MgSn$_{2}$Se$_{4}$ in #12 by r2SCAN+rVV10 -> mean force-constant self-term for Mg 57 N/m, mean force-constant self-term for Sn 76 N/m, mean force-constant self-term for Se 88 N/m
KAlP$_{4}$O$_{12}$ in #12 by r2SCAN -> mean force-constant self-term for K 30 N/m, mean force-constant self-term for Al 317 N/m, mean force-constant self-term for P 1061 N/m, mean force-constant self-term for O 410 N/m
AgScP$_{2}$S$_{6}$ in #163 by r2SCAN+rVV10 -> mean force-constant self-term for Ag 16 N/m, mean force-constant self-term for Sc 142 N/m, mean force-constant self-term for P 376 N/m, mean force-constant self-term for S 153 N/m
magnesium sulfide in #160 by r2SCAN -> mean force-constant self-term for Mg 114 N/m, mean force-constant self-term for S 126 N/m
SrAlGeF in P4/nmm by r2SCAN -> mean force-constant self-term for Sr 91 N/m, mean force-constant self-term for Al 115 N/m, mean force-constant self-term for Ge 116 N/m, mean force-constant self-term for F 73 N/m
calcium indate in #227 by r2SCAN -> mean force-constant self-term for Ca 159 N/m, mean force-constant self-term for In 261 N/m, mean force-constant self-term for O 168 N/m
Sr2MnTiO6 in P4/mmm by r2SCAN+U -> mean force-constant self-term for Sr 112 N/m, mean force-constant self-term for Mn 383 N/m, mean force-constant self-term for Ti 322 N/m, mean force-constant self-term for O 182 N/m
Nb$_{14}$S$_{5}$ in #62 by r2SCAN -> mean force-constant self-term for Nb 187 N/m, mean force-constant self-term for S 195 N/m
MgHgSe$_{2}$ in #8 by r2SCAN+rVV10 -> mean force-constant self-term for Mg 77 N/m, mean force-constant self-term for Hg 91 N/m, mean force-constant self-term for Se 106 N/m
BaYAgTe$_{3}$ in #63 by r2SCAN+rVV10 -> mean force-constant self-term for Ag 55 N/m, mean force-constant self-term for Ba 51 N/m, mean force-constant self-term for Y 86 N/m, mean force-constant self-term for Te 84 N/m
CaY$_{4}$Si$_{3}$O$_{13}$ in #173 by r2SCAN -> mean force-constant self-term for Ca 130 N/m, mean force-constant self-term for Y 217 N/m, mean force-constant self-term for Si 772 N/m, mean force-constant self-term for O 276 N/m
BaErAgS$_{3}$ in #12 by r2SCAN -> mean force-constant self-term for Ag 32 N/m, mean force-constant self-term for Ba 81 N/m, mean force-constant self-term for Er 119 N/m, mean force-constant self-term for S 93 N/m
AgCuGa$_{2}$Se$_{4}$ in #82 by r2SCAN -> mean force-constant self-term for Ag 57 N/m, mean force-constant self-term for Cu 54 N/m, mean force-constant self-term for Ga 146 N/m, mean force-constant self-term for Se 137 N/m
BaMg$_{4}$Ge$_{3}$ in #123 by r2SCAN -> mean force-constant self-term for Ba 65 N/m, mean force-constant self-term for Mg 71 N/m, mean force-constant self-term for Ge 97 N/m
PtIn in #12 by r2SCAN -> mean force-constant self-term for Pt 118 N/m, mean force-constant self-term for In 122 N/m
cavoite (CaV$_{3}$O$_{7}$) by r2SCAN+U -> mean force-constant self-term for Ca 121 N/m, mean force-constant self-term for V 576 N/m, mean force-constant self-term for O 248 N/m
HgCdTeSe in #160 by r2SCAN+rVV10 -> mean force-constant self-term for Hg 73 N/m, mean force-constant self-term for Cd 72 N/m, mean force-constant self-term for Te 111 N/m, mean force-constant self-term for Se 100 N/m
Cu$_{2}$MnAlTe$_{4}$ in #121 by r2SCAN+rVV10 -> mean force-constant self-term for Cu 76 N/m, mean force-constant self-term for Mn 102 N/m, mean force-constant self-term for Al 126 N/m, mean force-constant self-term for Te 121 N/m
Nb$_{3}$Te$_{4}$ in #176 by r2SCAN+rVV10 -> mean force-constant self-term for Nb 177 N/m, mean force-constant self-term for Te 144 N/m
orthorhombic Eu$_{2}$TiO$_{5}$ by r2SCAN -> mean force-constant self-term for Eu 204 N/m, mean force-constant self-term for Ti 453 N/m, mean force-constant self-term for O 178 N/m
AgNb2F12 in P-1 by r2SCAN+rVV10 -> mean force-constant self-term for Ag 214 N/m, mean force-constant self-term for Nb 691 N/m, mean force-constant self-term for F 155 N/m
KErW2O8 in C2/c by r2SCAN -> mean force-constant self-term for K 41 N/m, mean force-constant self-term for Er 220 N/m, mean force-constant self-term for W 824 N/m, mean force-constant self-term for O 263 N/m
Y$_{2}$Se$_{2}$S in #71 by r2SCAN+rVV10 -> mean force-constant self-term for Y 129 N/m, mean force-constant self-term for Se 105 N/m, mean force-constant self-term for S 92 N/m
CaNiAl$_{9}$ in #194 by r2SCAN -> mean force-constant self-term for Ca 36 N/m, mean force-constant self-term for Ni 163 N/m, mean force-constant self-term for Al 102 N/m